Calculated properties

Q: What does rigid-ion Morse (force field) give for Ti2SrCaO6 (space group P4mm, No. 99) (remark: doubtful)?
A: The cell volume V is 117.3 Å³ and the number of formula units Z is 1.

Q: What does r²SCAN give for GaFeRu2 (space group P4/mmm, No. 123)?
A: The cell volume V (Z = 1) is 53.00 Å³.

Q: What does r2SCAN+D4 give for AlSeBr (space group Pmn21, No. 31)?
A: The cell volume V is 167.9 Å³, the number of atoms in the cell is 6 and the volume per atom is 27.98 Å³.

Q: What does GGA-PBEsol give for In5GaAs3Sb3 (space group Pmm2)?
A: The cell volume V (12 atoms) is 364.5 Å³.

Task: estimate the r²SCAN result for Mg2BiO4 (space group Fd-3m, No. 227).
Answer: cell volume V 689.9 Å³ and number of atoms in the cell 56

Task: estimate the revTPSS result for Ta6MoFe (space group I4/mmm).
Answer: cell volume V (Z = 2) 261.8 Å³ and volume per atom 16.36 Å³

Task: estimate the r²SCAN result for Ta12O33As (space group C2, No. 5).
Answer: cell volume V (Z = 2) 1258 Å³ and volume per atom 13.67 Å³

Q: What does GGA-PBEsol give for Ba2AuS2Br (space group R-3m)?
A: The cell volume V (hexagonal axes) is 660.9 Å³ and the number of formula units Z is 3.

Q: What does GGA-PBEsol give for AlLiCs2Cl6 (space group Fm-3m, No. 225)?
A: The cell volume V is 992.4 Å³ and the number of formula units Z is 4.

Q: What does r2SCAN+rVV10 give for bismuth telluride chloride (BiTeCl) (space group P63mc, No. 186)?
A: The cell volume V (Z = 2) is 198.4 Å³.

Task: estimate the GGA-PBEsol result for Pd5La (space group P6/mmm, No. 191).
Answer: cell volume V (6 atoms) 107.6 Å³

Task: estimate the HSE result for LuLa3O6 (space group P3m1, No. 156).
Answer: cell volume V 154.6 Å³, number of atoms in the cell 10 and volume per atom 15.46 Å³

Q: What does rev-vdW-DF2 give for MoWSTe3 (space group Pmc21, No. 26)?
A: The cell volume V is 285.4 Å³ and the number of formula units Z is 2.

Q: What does r2SCAN+rVV10 give for BiEuCa (space group I4/mmm, No. 139)?
A: The cell volume V is 406.3 Å³ and the number of formula units Z is 4.

Q: What does r²SCAN give for NiLa4LiO8 (space group Cmmm, No. 65)?
A: The cell volume V is 362.6 Å³ and the number of atoms in the cell is 28.

Task: estimate the PET-OMat-S (machine-learned potential) result for Ni2Pd3Co3 (space group Pmm2, No. 25).
Answer: cell volume V 101.2 Å³, number of atoms in the cell 8 and volume per atom 12.65 Å³